DFT results

When Se1 Zn1 (F-43m) at ambient pressure is measured, the longitudinal speed of sound is 4.27 km/s (298 K), the transverse speed of sound is 2.46 km/s and the Debye temperature is 276 K. PET-OMAD-S (machine-learned potential) predicts that Se1 Zn1 (external pressure of 1 GPa) has a polycrystalline P-wave velocity of 4.370 km/s, a polycrystalline transverse sound velocity of 2.258 km/s and a Debye temperature Θ_D from the average sound velocity of 268.5 K. PET-MAD-S 1.6 (machine-learned potential) gives ordered Al₀.₂In₀.₈As₀.₆Sb₀.₄ (No. 8) a polycrystalline P-wave velocity of 4.007 km/s, a polycrystalline transverse sound velocity of 2.180 km/s and a Debye temperature Θ_D from the average sound velocity of 234.0 K. GGA-PBEsol predicts that half-Heusler ScAuSn has a polycrystalline P-wave velocity of 4.313 km/s, a polycrystalline transverse sound velocity of 2.346 km/s and a Debye temperature Θ_D from the average sound velocity of 277.9 K. GGA-PBEsol gives ordered ZnS₀.₅Te₀.₅ (No. 160) (uniaxially strained by -1.5% along [0001]) a polycrystalline P-wave velocity of 4.371 km/s, a polycrystalline transverse sound velocity of 2.296 km/s and a Debye temperature Θ_D from the average sound velocity of 267.8 K. GGA-PBEsol gives Al4SbP3 (P-43m) a polycrystalline P-wave velocity of 6.593 km/s, a polycrystalline transverse sound velocity of 3.679 km/s and a Debye temperature Θ_D from the average sound velocity of 432.8 K. PET-OMAD-S (machine-learned potential) predicts that B2 RuAl (external pressure of 6 GPa) has a polycrystalline P-wave velocity of 6.719 km/s, a polycrystalline transverse sound velocity of 3.607 km/s and a Debye temperature Θ_D from the average sound velocity of 512.6 K. GGA-PBEsol predicts that rock-salt SrTe (No. 225) (under biaxial strain of +1.2% in the (111) plane) has a polycrystalline P-wave velocity of 3.566 km/s, a polycrystalline transverse sound velocity of 2.087 km/s and a Debye temperature Θ_D from the average sound velocity of 207.7 K. PET-OMat-S+D3(BJ) (machine-learned potential) gives ordered Sn₀.₅Si₁.₅GeN₄ (No. 6) a polycrystalline P-wave velocity of 7.453 km/s, a polycrystalline transverse sound velocity of 4.121 km/s and a Debye temperature Θ_D from the average sound velocity of 598.0 K. GGA-PBEsol gives SnGe (F-43m) (+0.8% biaxial strain in the (001) plane) a polycrystalline P-wave velocity of 4.069 km/s, a polycrystalline transverse sound velocity of 2.343 km/s and a Debye temperature Θ_D from the average sound velocity of 252.9 K. As measured, LiCl (Fm-3m) at ambient pressure has a Debye temperature of 422 K (calorimetric, limit T to 0 K). As measured, LiCl (rock salt, Fm-3m) at ambient pressure has a longitudinal speed of sound of 5.273 km/s (295 K, Hill average of measured single-crystal constants, ultrasonic pulse) and a transverse speed of sound of 3.052 km/s (295 K, Hill average of single-crystal constants, ultrasonic pulse). PET-OMAD-S (machine-learned potential) gives rock-salt LiCl (Fm-3m) (at 7.5 GPa) a polycrystalline P-wave velocity of 6.623 km/s, a polycrystalline transverse sound velocity of 3.586 km/s and a Debye temperature Θ_D from the average sound velocity of 494.7 K. GGA-PBEsol gives Mg1 Na5 (No. 189) a polycrystalline P-wave velocity of 3.766 km/s, a polycrystalline transverse sound velocity of 1.977 km/s and a Debye temperature Θ_D from the average sound velocity of 206.5 K. In the lab, unstrained SiC (phase not stated) shows a transverse speed of sound of 7.27 km/s and a Debye temperature of 1150 K (300 K). In the lab, unstrained SiC (α, P63mc) shows a longitudinal speed of sound of 12.06 km/s (ceramic, 1% voids, 3.177 g/cm3). GGA-PBEsol predicts that 2H-SiC (under biaxial strain of +4.5% in the (101̄0) plane) has a polycrystalline P-wave velocity of 11.38 km/s, a polycrystalline transverse sound velocity of 7.525 km/s and a Debye temperature Θ_D from the average sound velocity of 1098 K.